First-principles data

We ran PET-OMAD-S (machine-learned potential) on tetragonal As2 Sc1 V2 Zr1 in #107 and found that its bulk elastic modulus is 141 GPa.